First-principles data

| Crystal | Symmetry | Case | Method | Remark | Result | lab value |
|---|---|---|---|---|---|---|
| Al3 Ge1 Pt2 | Pnma | - | r²SCAN | - | density 8.77 g/cm³; energy above competing phases 72 meV/atom; cohesive energy 5.16 eV/atom; states at Fermi level 0.34 per eV per atom | - |
| Al7 Co1 F48 Sc8 | R-3 | - | PBE0 | the magnetic order is undecided | net moment 0.06 μB per atom | - |
| Mo2 Nb2 W3 | R-3m | - | r²SCAN | - | bulk modulus 265 GPa | - |
| Rb2AuO2 | I4/mmm | - | r2SCAN+rVV10 | - | bulk over shear modulus 2.43; longitudinal sound speed 2.94 km/s; transverse sound speed 1.51 km/s; mean sound speed 1.70 km/s; Debye temperature 177 K; minimum lattice thermal conductivity 0.41 W/(m K) | - |
| Mg3 O5 V2 | C2/m | double counting: following, kelvin: 600 | r2SCAN+DMFT at 600 K, paramagnetic | - | paramagnet's gap by DMFT 3.2 eV; paramagnet's largest lasting local moment along one axis by DMFT 2.90 μB; largest instantaneous local moment along one axis by DMFT 2.97 μB | - |
| BaSc2S4O12 | P-1 | on the lattice of BaSc2Se4O12 | HSEsol | - | computed smallest direct gap 5.082 eV | - |
| Ba1 Ca8 Sr3 | Cm | - | r²SCAN | - | field gradient's asymmetry (Ba) 1 | - |
| ordered CsMg0.5Zn0.5P | Ibam | - | r2SCAN+rVV10 | - | field gradient Vzz (P) -2.30 ×10²¹ V/m²; field gradient's asymmetry (P) 0.49 | - |
| Pb1 Ru4 Sc5 | P4/mmm | - | r²SCAN | - | field gradient Vzz (Pb) -20.9 ×10²¹ V/m²; field gradient's asymmetry (Pb) 0.00 | - |
| CoAsO4 | Pnc2 | Ir substituting for Co, 1 in 4 | r2SCAN+rVV10 | - | computed widest gap near the Fermi level 0.401 eV; computed gap between filled and empty levels 0.401 eV | - |
| AgF | P63/mmc | (10-10) surface, 5.3 Å film | HSE12 | doubtful: the cell's symmetry or starting geometry may have kept it from a lower structure | computed smallest direct gap 1.960 eV | bulk AgF (Fm-3m): smallest direct gap 4.63 eV (single crystal, direct transition at zone centre) |
| orthorhombic Sr2Ta2O7 (010)/cubic SrTiO3 (100) interface, coincidence cell 2 | - | - | r2SCAN+rVV10 | - | work of separation 1.43 J/m²; shortest distance across 2.10 Å; interface dipole -0.385 eV | - |
| calcite-type GaBO3 | R-3c | at 300 K | r²SCAN | - | median free path (heat carriers) 39 nm; median speed (heat carriers) 4.4 km/s; median lifetime (heat carriers) 8.4 ps | - |
| ordered Hf0.5Zr0.5O2 | Pc | strontium–titanium defect pair (Sr_{Hf}–Ti_{Hf}), ordered alloy structure | r²SCAN | - | transition level above valence band (-2/-3) 3.79 eV; transition level above valence band (-3/-4) 4.46 eV | - |
| zincite (ZnO) | - | indium on the zinc site | HSE | further charges may be stable | transition level below conduction band (+1/0) 0.03 eV | ZnO (P63mc): defect level below the conduction band 63.2 meV (for In, donor, Zn site) |
| glassy Si20.7Ta13.8O45.2N20.3 | - | - | a learned potential | - | density 4.746 g/cm³; number density 70.034 atoms/nm³; mean coordination of the cations 4.436 | - |
| tetragonal Cu2CdSiTe4 (001)/tetragonal CuPN2 (101) interface | - | - | r2SCAN+rVV10 | - | work of separation 1.21 J/m²; shortest distance across 1.93 Å; interface dipole -0.479 eV | - |
| amorphous Mg2Y2O5 on monolayer WSe2 | - | - | r²SCAN | a learned potential made the glass; this method failed its lab check | insulator density 4.183 g/cm³; insulator's optical permittivity 3.437 | - |
| Bi3 Sb1 Te6 | R-3m | - | r2SCAN with spin–orbit coupling | The undoped crystal's own electrons and holes change the coefficient by 10 μV/K or more up to 10¹⁹ per cm³ at 300 K, up to 10²⁰ at 600 K and up to 10²⁰ at 900 K, and the second set's often at heavier doping and lower temperature too. Those values hang on the gap, and on giving electrons and holes the same relaxation time. r2SCAN usually makes a gap too narrow. HSE06 gives these bands a gap of 0.12 eV | undoped Seebeck coefficient (300 K) 75 μV/K; undoped Seebeck coefficient (600 K) 29 μV/K; undoped Seebeck coefficient (900 K) 10 μV/K | - |
| Cd1 N1 Zr3 | Pmmm | - | r²SCAN | - | density 7.124 g/cm³; mean distance to the nearest neighbour 2.419 Å; lattice constant a 3.325 Å; lattice constant b 4.405 Å; lattice constant c 6.367 Å; mean distance from the Cd site to its 12 nearest neighbours 3.232 Å | - |
| K/InGaAs2 (001) interface | - | - | r²SCAN | - | interface energy -0.424 J/m² | - |
| CsNa2CrH6 | Pnnm | - | r²SCAN | - | net moment 0.00 μB per atom | - |
| Nb2 V1 W1 | Fm-3m | - | r²SCAN | - | absorption of a small sphere in water (400 to 700 nm) 11 μm²/μm³; absorption of a small sphere in water (700 to 1350 nm) 4.4 μm²/μm³ | - |
| Lu2SiO5 | P21/c | (100) surface, ending in O over LuO | r²SCAN | - | filled surface states above valence top 0.33 eV; empty surface states below conduction bottom 0.20 eV; tensile surface stress averaged over directions 0.6 N/m | - |
| As1 Ca6 N1 P2 | P21/c | - | r²SCAN | - | elastic constant (C44) 31.4 GPa; elastic constant (C55) 21.5 GPa; elastic constant (C66) 29.5 GPa; elastic constant (C15) -1.4 GPa; elastic constant (C25) -11.6 GPa; elastic constant (C35) 10.2 GPa | - |
| BaPtIn4 | Cmcm | - | r²SCAN | - | energy of formation -0.62 eV per atom | - |
| SrMg3Au2 | P6/mmm | - | r²SCAN | - | plasma frequency 4.75 eV; rms Fermi velocity 6.68 ×10⁵ m/s; resistivity times mean free path 16.3 ×10⁻¹⁶ Ω m²; lowest plasma frequency 3.88 eV; highest plasma frequency 6.13 eV; resistivity times mean free path along best axis 10.5 ×10⁻¹⁶ Ω m² | - |
| Cd2 S1 Se5 Zn4 | Cm | - | HSE | - | lattice constant a 13.59 Å; lattice constant b 4.092 Å; lattice constant c 11.65 Å; density 5.179 g/cm³; mean distance to the nearest neighbour 2.460 Å; β of the conventional cell 115.4 ° | - |
| SrAu9Al2 | I41/amd | - | r²SCAN | - | quadrupole coupling size (Al) 4.77 MHz; highest NQR line (Al) 1.41 MHz | - |
| N3 O9 Tb1 | P21/c | - | r2SCAN+rVV10 | - | mean electron mass 3.80 electron masses | - |
| Au1 Ge1 Tb1 | P63mc | - | r2SCAN with spin–orbit coupling | The undoped crystal's own electrons and holes change the coefficient by 10 μV/K or more up to 10²⁰ per cm³ at 300 K, up to 10²⁰ at 600 K and up to 10²⁰ at 900 K, and the second set's often at heavier doping and lower temperature too. Those values, of which some even have their sign reversed, hang on the overlap, and on giving electrons and holes the same relaxation time. r2SCAN can close a real gap. In the DFT code and without spin-orbit coupling, HSE06 gives these bands no gap | undoped Seebeck coefficient with scattering by density of states (300 K) 99 μV/K; undoped Seebeck coefficient with scattering by density of states (600 K) 58 μV/K; undoped Seebeck coefficient with scattering by density of states (900 K) 44 μV/K | - |
| B1 Li3 S3 | Pnma | interstitial hydrogen atom | DD-RSH-CAM | - | transition level above valence band (+1/-1) 2.66 eV; transition level below conduction band (+1/-1) 2.80 eV | - |